Calculated properties

When HgCdIn6Ge6Sb2O28 (R-3m) is calculated with r2SCAN meta-GGA, the net moment is 0.00 μB/formula unit. When Co2CrGa Heusler alloy is calculated with r2SCAN meta-GGA, the net moment is 3.10 μB/formula unit. We ran r2SCAN meta-GGA on Ti3N4 (Cmmm) and found that its net moment is 0.00 μB/formula unit. When Ni2FeSe4 (I-42m) is calculated with r2SCAN meta-GGA (remark: the magnetic order is undecided), the net moment is 0.00 μB/formula unit. We ran r²SCAN+U on MgMnScO4 (R-3m) (remark: the magnetic order is undecided) and found that its net moment is 0.00 μB/formula unit. We ran r²SCAN+rVV10 on TlSe-type InGaTe2 and found that its net moment is 0.00 μB/formula unit. We ran r2SCAN meta-GGA on HfBeSi (P63/mmc) and found that its net moment is 0.00 μB/formula unit. We ran r²SCAN+U+rVV10 on Rb3Fe2Cl9 (P63mc) and found that its net moment is 0.00 μB/formula unit. We ran vdW-DF2 on MnAs (P63/mmc) and found that its net moment is 3.50 μB/formula unit. When HfCo3 (Pm-3m) is calculated with r2SCAN meta-GGA, the net moment is 2.82 μB/formula unit. We ran r²SCAN+rVV10 on BaUO3 (Pnma) and found that its net moment is 2.0 μB/formula unit. We ran v2-sregTM on FeRhNi2 (P4/mmm) and found that its net moment is 5.18 μB/formula unit. We ran r²SCAN+U+rVV10 on MgCrC2O6 (C2/c) and found that its net moment is 0.00 μB/formula unit. When Ba4ZnSn11O16 (Pm) is calculated with r²SCANh, the net moment is 0.00 μB/formula unit. When NiPt8 (I4/mmm) is calculated with r2SCAN meta-GGA, the net moment is 0.00 μB/formula unit. When ScHS2 (Cmc21) is calculated with r²SCAN+rVV10, the net moment is 0.00 μB/formula unit.